crystal  symmetry  theory  result
GaAl4P2Sb3  Imm2  MACE-MPA-0 (machine-learned potential)  cell volume V (20 atoms) 514.9 Å³; volume per atom 25.75 Å³
AuGeAs2  C2/m, #12  DFT-r2SCAN  unit cell volume 161.5 Å³; number of atoms in the cell 8; volume per atom 20.19 Å³
In3Ga4AlN8  Pm, #6  GFN1-xTB (tight binding)  cell volume V (16 atoms) 229.3 Å³
GaP3N6  Fdd2  DFT-r2SCAN  unit cell volume (Z = 8) 868.8 Å³
Cu3ZrO4  P-1, #2  DFT-r2SCAN  volume of the conventional unit cell 880.8 Å³; number of formula units Z 10
NbPo2  R3m, #160  r2SCAN+rVV10  unit cell volume (hexagonal axes, Z = 3) 271.6 Å³; volume per atom 30.18 Å³
rock-salt germanium telluride  -  DFT-PBEsol  conventional cell volume 205.8 Å³; number of atoms in the cell 8
Ta3ZnN  Cmcm, #63  DFT-r2SCAN  unit cell volume (20 atoms) 283.0 Å³